r²SCAN+rVV10 with HSE06 band edges run on BaAu2SnS4 (C2221) finished: p-type pinning energy E_pin(p) − E_VBM = -0.79 eV, n-type pinning energy below the conduction band minimum = 0.35 eV
r²SCAN with HSE06 band edges run on orthorhombic PbZrO₃ finished: p-type pinning energy E_pin(p) − E_VBM = 0.75 eV
r²SCAN with HSE06 band edges run on Sr₂ZnO₃ (Pnma) finished: p-type pinning energy E_pin(p) − E_VBM = 0.54 eV, n-type pinning energy below the conduction band minimum = 0.75 eV
r²SCAN with HSE06 band edges run on LaBiCu2O2Se2 (P4mm) finished: p-type pinning energy E_pin(p) − E_VBM = -0.38 eV, n-type pinning energy below the conduction band minimum = 0.23 eV
r²SCAN with HSE06 band edges run on tetragonal Zn₂TiO₄ finished: p-type pinning energy E_pin(p) − E_VBM = 1.95 eV, n-type pinning energy below the conduction band minimum = 0.46 eV